Computed values

Calculations on NbVMn₂ (Pmma, #51) with r2SCAN yield a magnetisation μ_0M of 0.27 T and a spin polarisation P(E_F) of 18 %.
Calculations on FePd₄Pt₃ (Pmmn, #59) with r2SCAN yield a magnetisation μ_0M of 0.55 T and a spin polarisation P(E_F) of -30 %.
With r2SCAN, we obtain for Ba₂Pt₃NbO₁₂ (C2, #5) a magnetisation μ_0M of 0.13 T and a spin polarisation P(E_F) of -99 %.
Calculations on FrCrVF₆ (Imma, #74) with r2SCAN+U yield a magnetisation μ_0M of 0.49 T and a spin polarisation P(E_F) of 100 %.
With r2SCAN+U+rVV10, we obtain for Ba₂CrCl₆ (P2₁/c, #14) a magnetisation μ_0M of 0.19 T.
With r2SCAN, we obtain for double perovskite Sr₂CuOsO₆ a magnetisation μ_0M of 0.095 T and a spin polarisation P(E_F) of 100 %.
Calculations on MnRhZn₆ (Fm3̄m, #225) with r2SCAN yield a magnetisation μ_0M of 0.00 T and an abs((N_↑ − N_↓)/(N_↑ + N_↓)) at E_F of 0.00 %.
With r2SCAN, we obtain for Sc₇Sb (Fm3̄m, #225) a magnetisation μ_0M of 0.19 T and a spin polarisation P(E_F) of 12 %.
As measured, Ce3Co11B4 (P6/mmm) has a saturation moment per atom of 0.271 μB (20 K, neutron diffraction). Calculations on Ce₃Co₁₁B₄ (P6/mmm, #191) with r2SCAN yield a magnetisation μ_0M of 0.40 T.
With r2SCAN, we obtain for YFe₄Ge₂ (P4₂/mnm, #136) a magnetisation μ_0M of 1.09 T and a spin polarisation P(E_F) of -31 %.
With r2SCAN, we obtain for MnPt₈ (I4/mmm, #139) a magnetisation μ_0M of 0.48 T and a spin polarisation P(E_F) of 12 %.
Calculations on Ba₂GdPaO₆ (C2/m, #12) with r2SCAN yield a magnetisation μ_0M of 0.48 T.